Formula; Symmetry; Method; Result
perovskite samarium chromite; -; r2SCAN+U; unit cell volume (Z = 4) 226.4 Å³
Pd₈In₂As; P4/mmm, No. 123; r2SCAN; "unit cell volume 177.0 Å³; number of formula units Z 1"